Calculated properties

Li (lithium metal) (Fm-3m, no. 225) / GGA-PBEsol / bulk modulus 14 GPa [experiment: Li (bcc, Im-3m): bulk modulus = 11.6 GPa (298 K)]
MgFe2P2 (I4/mmm, no. 139) / r²SCAN / bulk modulus 108 GPa
PtCuAl (Imm2, no. 44) / GGA-PBEsol / bulk modulus 188 GPa
Ni2Ga5 (R-3m, no. 166), NSP calculation / r²SCAN / bulk modulus 92 GPa
K2Sn2CTe (P3m1) / PET-OMat-S (machine-learned potential) / bulk modulus 22 GPa
dhcp silver / GGA-PBEsol / bulk modulus 119 GPa [experiment: Ag (Fm-3m): bulk modulus = 100.7 GPa (298 K, isothermal)]
CaMn3Si4O12 (Im-3, no. 204) / r²SCAN+U / bulk modulus 257 GPa
VMoN2 (Pmm2, no. 25) / GGA-PBEsol / bulk modulus 368 GPa
BN (boron nitride) (P-6m2, no. 187) / rev-vdW-DF2 / bulk modulus 139 GPa [experiment: BN (4-coordinate): bulk modulus = 369 GPa]
RuCoNiAl3 (P4mm, no. 99) / GGA-PBEsol / bulk modulus 192 GPa
LiI (lithium iodide) (P63mc, no. 186) / LDA / bulk modulus 19 GPa [experiment: LiI (NaCl type, Fm-3m): bulk modulus = 18.8 GPa]
Tl3Hg3ScO3 (C2/m, no. 12) / r²SCAN+rVV10 / bulk modulus 27 GPa